Pd8In2Sn in Immm was studied in r²SCAN, where its theoretical band gap equals 0.0 eV.